Simulation summary

With r²SCAN, we obtain for Sr3Au2Al2O5 (I213) a volume of the unit cell (48 atoms) of 857.8 Å³ and a volume per atom of 17.87 Å³.
Calculations on RbKNb2O6 (Amm2) with MS0 yield a unit cell volume of 273.2 Å³, a number of atoms in the cell of 20 and a volume per atom of 13.66 Å³.
With r²SCAN, we obtain for Na5Mg6Zn4Al5S20 (Pc) a volume of the conventional unit cell of 1778 Å³ and a number of atoms in the cell of 80.
Calculations on Ag2ZrCl6 (R-3) with HSE yield a unit cell volume (hexagonal axes, 27 atoms) of 722.6 Å³.
With GAM, we obtain for Mg2PSb3 (Cmc21) a conventional cell volume of 784.0 Å³ and a number of formula units Z of 4.
Calculations on thoreaulite (SnTa2O6) with r²SCAN yield a unit-cell volume of 466.9 Å³ and a number of formula units Z of 4.
Calculations on potassium thioantimonate (I-43m) with GGA-PBEsol yield a unit-cell volume (Z = 2) of 451.2 Å³.
Calculations on LiY2RuO6 (C2/m) with PET-OMat-S+D3(BJ) (machine-learned potential) yield a unit cell volume (Z = 2) of 226.0 Å³.
With r²SCAN, we obtain for PbMgTi2O6 (R-3) a cell volume V (hexagonal axes) of 809.4 Å³ and a number of atoms in the cell of 60.
With GGA-PBEsol, we obtain for Si2ZrTiO8 (Imm2) a unit cell volume (24 atoms) of 232.3 Å³.
With r2SCAN+rVV10, we obtain for Sc5Sb4S (I4/mmm) a unit-cell volume (Z = 2) of 474.2 Å³.
With r2SCAN+U, we obtain for Ni34Tc3O40 (I4/mmm) a unit-cell volume (154 atoms) of 1480 Å³.
With PET-MAD-S 1.6 (machine-learned potential), we obtain for PbCdSSe (Pmm2) a unit-cell volume (Z = 1) of 128.0 Å³.
Calculations on Ca14Ti13H2O39 (Pm) with r²SCAN yield a cell volume of 786.8 Å³, a number of atoms in the cell of 68 and a volume per atom of 11.57 Å³.
Calculations on Pb2MgSbP (Cmc21) with r²SCAN yield a conventional cell volume of 571.7 Å³ and a number of formula units Z of 4.
Calculations on Zr4Te3Se (C2) with r2SCANh yield a cell volume of 369.9 Å³ and a number of formula units Z of 2.
With PBE+D3(BJ), we obtain for PtPdS4 (P2/m) a cell volume V (6 atoms) of 101.0 Å³ and a volume per atom of 16.83 Å³.
With GGA-PBEsol, we obtain for Ga7P3As2Sb2 (R3m) a unit cell volume (hexagonal axes, Z = 3) of 971.6 Å³.
Calculations on In6As2PSb3 (C2/m) with PET-MAD-S 1.6 (machine-learned potential) yield a unit cell volume of 603.1 Å³, a number of atoms in the cell of 24 and a volume per atom of 25.13 Å³.
Calculations on BeHgZnTe3 (P3m1) with r²SCAN yield a unit cell volume (6 atoms) of 171.9 Å³.
With BEEF-vdW, we obtain for PdAuIn2 (Fm-3m) a unit cell volume (16 atoms) of 320.1 Å³.
Calculations on In3CuS3Te2 (P-62m) with DFT-LDA yield a cell volume of 287.4 Å³ and a number of atoms in the cell of 9.
Calculations on MnPS3 (C2/m) with BEEF-vdW yield a unit cell volume of 446.8 Å³ and a number of formula units Z of 4.
Calculations on KLa2GaSe5 (I4/mcm) with HSE yield a volume of the unit cell of 1002 Å³ and a number of atoms in the cell of 36.
With r²SCAN, we obtain for RuRh2Ga3 (P-3m1) a cell volume V (Z = 2) of 161.5 Å³ and a volume per atom of 13.46 Å³.
With r²SCAN, we obtain for Ga3P2Bi (P3m1) a volume of the conventional unit cell (Z = 1) of 142.8 Å³.
With r²SCAN, we obtain for Ge3SiS2F6 (P31m) a cell volume V of 198.8 Å³, a number of atoms in the cell of 12 and a volume per atom of 16.57 Å³.
Calculations on InAlN2 (R3m) with PET-OMAD-S (machine-learned potential) yield a cell volume V (hexagonal axes, 12 atoms) of 154.9 Å³.
Calculations on Hf3Fe3PbGe2 (P-62m) with GGA-PBE yield a unit-cell volume (Z = 1) of 149.0 Å³.
Calculations on cubic cesium calcium bromide with GGA-PBE yield a conventional cell volume (5 atoms) of 192.1 Å³.
Calculations on tantalum nickel sulfide (Cmcm) with PBE+U yield a cell volume (Z = 4) of 732.8 Å³ and a volume per atom of 22.90 Å³.
With HSE, we obtain for CsBr2F (P4/mmm) a volume of the unit cell of 137.6 Å³ and a number of formula units Z of 1.